DFT results

LaMn$_3$(IO$_3$)(SeO$_3$)$_7$ [No. 1] / HSE06 (remark: the magnetic order is undecided) / net magnetisation 3.00 μB per formula unit
NaGaP [No. 164] / r²SCAN / net magnetic moment per f.u. 0.00 μB
FeRh$_3$Al$_4$ [No. 123] / r²SCAN (remark: the magnetic order is undecided) / total magnetic moment 0.52 μB per formula unit
Sr$_4$As$_2$O [No. 139] / r²SCAN / magnetic moment 0.00 μB per formula unit
BaSrMnTeO$_6$ [No. 216] / HSE06 (remark: not the ground state) / net magnetic moment 5.0 μB per formula unit
Mn6PdPt3Ni4 [P1] / PBEsol (remark: not the ground state) / magnetic moment 25.72 μB per formula unit
SrGa$_2$GeN$_4$ [No. 40] / r²SCAN / total magnetic moment 0.00 μB/formula unit
beta-NbRu / r²SCAN / total spin moment per formula unit 0.49 μB
GdPt [No. 62] / r²SCANh / magnetic moment 7.2 μB per formula unit
PdPtNi$_2$ [No. 99] / rSCAN (remark: another spin order may be lower) / total spin moment per formula unit 2.11 μB
BaAl$_4$C$_2$N$_2$ [No. 84] / HSEsol / magnetic moment 0.00 μB per formula unit
Yb$_2$CoRhO$_6$ [No. 12] / r²SCAN+U / magnetic moment per formula unit 0.00 μB
Ti3MoRu3Co [P4mm] / PBEsol (remark: another spin order may be lower) / magnetic moment per formula unit 1.53 μB
MnTiO3 [R3c] / PBEsol (remark: not the ground state) / total spin moment 5.0 μB per formula unit
Cs5TcO4Cl2 [Amm2] / r²SCAN+rVV10 / total spin moment per formula unit 0.00 μB
Li$_2$WO$_4$ [No. 146] / PBE / total spin moment 0.00 μB per formula unit